Calculated properties

* Co₂NiCuAl₄ intermetallic in Pmm2: OFR2 (remark: doubtful: it includes the strain energy of another functional's geometry) formation energy -0.52 eV per atom